DFT results

| Formula | Space group | Case | Method | Remark | Result |
|---|---|---|---|---|---|
| KGaTe2 | C2/c, No. 15 | - | r2SCAN+rVV10 | - | shear modulus 5 GPa; Young's modulus E 14 GPa |
| K3HgF7 | Cm, No. 8 | - | DFT-r2SCAN | - | m_e* 33.00 m₀ |
| VFe2Pt6 | Fmmm | - | DFT-r2SCAN | - | μ_0M 0.53 T; spin polarisation at the Fermi level -43 % |
| Cu3NiCl8 | C2/m, No. 12 | - | r2SCAN+U+rVV10 | - | in-plane conduction-band effective mass 2.2 m₀; electron DOS effective mass 8.6 m₀; 300 K effective density of conduction-band states N_C 6.3e+20 per cm³; spacing of the two lowest conduction bands in the spin channel of the CBM 0.00 eV; valence-band hole effective mass 1.9 m₀; in-plane effective mass of holes 1.3 m₀ |
| Ge3SCl4 | Cc, No. 9 | - | r2SCAN+rVV10 | - | average atomic basin volume of germanium from Bader analysis 20.7 Å^3; average atomic basin volume of sulfur from Bader analysis 29.1 Å^3; average atomic basin volume of chlorine from Bader analysis 29.8 Å^3 |
| ZrCoAl | Pnma, No. 62 | - | DFT-r2SCAN | - | Zr 4d projected DOS at the Fermi level (states/eV per Zr atom) 0.75; Co 3d projected DOS at the Fermi level (states/eV per Co atom) 0.65; Al 3p projected DOS at the Fermi level (states/eV per Al atom) 0.35 |
| BaCrF5 | P212121, No. 19 | evaluated at temperature T = 300 K | r2SCAN+U | - | phonon thermal conductivity 1.3 W/m-K; κ_lat without phonon-isotope scattering 1.3 W/m-K; polycrystalline lattice thermal conductivity (100 nm grain size) 1.2 W/m-K; lattice heat diffusivity 0.52 mm²/s; C_V per unit volume 2.50 MJ/(m³ K); heat-capacity-weighted relative anharmonic linewidth (% of phonon frequency) 3.4 |
| SrCuScSe2S | Cmcm, No. 63 | self-localized hole | DFT-r2SCAN | no self-trapped carrier was found | trapping energy E_trap 0.00 eV |
| Ca2AsI | R-3m, No. 166 | electron carriers | HSE06 + SOC | - | Seebeck coefficient at 300 K and a carrier concentration of 1e+18 cm⁻³ -497 uV/K; Seebeck coefficient at 300 K and a carrier concentration of 1e+19 cm⁻³ -301 uV/K; Seebeck coefficient at 300 K and a carrier concentration of 1e+20 cm⁻³ -126 uV/K; Seebeck coefficient at 300 K and a carrier concentration of 1e+21 cm⁻³ -33 uV/K |
| rubidium pyroselenite | P1, No. 1 | - | DFT-HSE06 | - | calculated energy gap 4.88 eV |
| Ta2Te3S | P-1, No. 2 | - | r2SCAN+rVV10 | - | elastic constant C44 11.5 GPa; elastic constant C55 50.6 GPa; elastic constant C66 11.3 GPa; elastic constant C14 -4.8 GPa; elastic constant C15 0.3 GPa; elastic constant C16 0.2 GPa |
| Sc2AuN | Cmcm | - | DFT-r2SCAN | - | main component V_zz of the EFG tensor at N -0.33 ×10²¹ V/m²; nitrogen electric field gradient (EFG) asymmetry parameter 0.04; N quadrupolar coupling constant C_Q (absolute value) 0.163 MHz; highest pure quadrupole resonance frequency of nitrogen 0.124 MHz |